Simulation summary

Compound	Space group	Theory	Result
Rb2NbOF5	I4mm	r2SCAN	electric field gradient Vzz at Rb 1.70 ×10²¹ V/m²; electric field gradient asymmetry η at the rubidium nucleus 0.15; modulus of the rubidium nuclear quadrupole coupling e²Qq/h 5.50 MHz; position of the highest-frequency peak in the rubidium NQR spectrum 2.76 MHz; electric field gradient Vzz at Nb -10.9 ×10²¹ V/m²; electric field gradient asymmetry η at the niobium nucleus 0.00
La2CoCu	Amm2	r2SCAN	electric field gradient Vzz at Co 5.17 ×10²¹ V/m²; electric field gradient asymmetry η at the cobalt nucleus 0.09; modulus of the cobalt nuclear quadrupole coupling e²Qq/h 52.5 MHz; position of the highest-frequency peak in the cobalt NQR spectrum 11.2 MHz; electric field gradient Vzz at Cu -5.76 ×10²¹ V/m²; electric field gradient asymmetry η at the copper nucleus 0.60
K3Zn4F12	Im-3m	r2SCAN	electric field gradient Vzz at K 0.25 ×10²¹ V/m²; electric field gradient asymmetry η at the potassium nucleus 0.00; modulus of the potassium nuclear quadrupole coupling e²Qq/h 0.370 MHz; position of the highest-frequency peak in the potassium NQR spectrum 0.185 MHz; electric field gradient Vzz at Zn 0.39 ×10²¹ V/m²; electric field gradient asymmetry η at the zinc nucleus 0.00
C24H27NO6	P1	r2SCAN+rVV10	electric field gradient Vzz at N -7.15 ×10²¹ V/m²; electric field gradient asymmetry η at the nitrogen nucleus 0.34; modulus of the nitrogen nuclear quadrupole coupling e²Qq/h 3.53 MHz; position of the highest-frequency peak in the nitrogen NQR spectrum 2.95 MHz
MgPtAl	Pnma	r2SCAN	electric field gradient Vzz at Mg 0.79 ×10²¹ V/m²; electric field gradient asymmetry η at the magnesium nucleus 0.35; modulus of the magnesium nuclear quadrupole coupling e²Qq/h 3.80 MHz; position of the highest-frequency peak in the magnesium NQR spectrum 1.11 MHz; electric field gradient Vzz at Al -1.25 ×10²¹ V/m²; electric field gradient asymmetry η at the aluminum nucleus 0.64
Y2Zn5Ge	Cmcm	r2SCAN	electric field gradient Vzz at Ge -2.90 ×10²¹ V/m²; electric field gradient asymmetry η at the germanium nucleus 0.29; modulus of the germanium nuclear quadrupole coupling e²Qq/h 13.8 MHz; position of the highest-frequency peak in the germanium NQR spectrum 2.28 MHz
RaMnBi2	I4/mmm	r2SCAN+rVV10	electric field gradient Vzz at Ra -4.29 ×10²¹ V/m²; electric field gradient asymmetry η at the radium nucleus 0.00; electric field gradient Vzz at Mn 1.08 ×10²¹ V/m²; electric field gradient asymmetry η at the manganese nucleus 0.00; modulus of the manganese nuclear quadrupole coupling e²Qq/h 8.60 MHz; position of the highest-frequency peak in the manganese NQR spectrum 2.58 MHz
NaCuGaF6	C2/c	r2SCAN+U	electric field gradient Vzz at Na 0.50 ×10²¹ V/m²; electric field gradient asymmetry η at the sodium nucleus 0.41; modulus of the sodium nuclear quadrupole coupling e²Qq/h 1.26 MHz; position of the highest-frequency peak in the sodium NQR spectrum 0.647 MHz; electric field gradient Vzz at Cu 29.9 ×10²¹ V/m²; electric field gradient asymmetry η at the copper nucleus 0.07
ZrNbPt4	C2/m	r2SCAN	electric field gradient Vzz at Zr -1.46 ×10²¹ V/m²; electric field gradient asymmetry η at the zirconium nucleus 0.44; modulus of the zirconium nuclear quadrupole coupling e²Qq/h 6.23 MHz; position of the highest-frequency peak in the zirconium NQR spectrum 1.80 MHz; electric field gradient Vzz at Nb 1.50 ×10²¹ V/m²; electric field gradient asymmetry η at the niobium nucleus 0.54
HfNbAl2	P4/mmm	r2SCAN	electric field gradient Vzz at Hf 13.4 ×10²¹ V/m²; electric field gradient asymmetry η at the hafnium nucleus 0.00; modulus of the hafnium nuclear quadrupole coupling e²Qq/h 1089 MHz; position of the highest-frequency peak in the hafnium NQR spectrum 233 MHz; electric field gradient Vzz at Nb 4.94 ×10²¹ V/m²; electric field gradient asymmetry η at the niobium nucleus 0.00
HfTaFe2	P4/mmm	r2SCAN	electric field gradient Vzz at Hf 9.94 ×10²¹ V/m²; electric field gradient asymmetry η at the hafnium nucleus 0.00; modulus of the hafnium nuclear quadrupole coupling e²Qq/h 810 MHz; position of the highest-frequency peak in the hafnium NQR spectrum 174 MHz; electric field gradient Vzz at Ta -1.02 ×10²¹ V/m²; electric field gradient asymmetry η at the tantalum nucleus 0.00
Ba2Au12Ga7	P-3	r2SCAN	electric field gradient Vzz at Ba -2.73 ×10²¹ V/m²; electric field gradient asymmetry η at the barium nucleus 0.00; modulus of the barium nuclear quadrupole coupling e²Qq/h 15.6 MHz; position of the highest-frequency peak in the barium NQR spectrum 7.78 MHz